Computed values

## triclinic Y7Te8I5 [P1]
r²SCAN+rVV10 results
net moment: 0.00 μB/formula unit

## triclinic MgMo6S8 [P1]
DFT (r2SCAN) results
remark: the magnetic order is undecided
net moment: 0.00 μB/formula unit

## tetragonal Mn2CdZn [P4/mmm]
RPBE results
remark: another spin order may be lower
net moment: 6.57 μB/formula unit

## rhombohedral GeSi3 [R-3]
DFT (r2SCAN) results
net moment: 0.00 μB/formula unit